First-principles data

AcC2 (space group I4/mmm) / r²SCAN+rVV10 / compression modulus: 92 GPa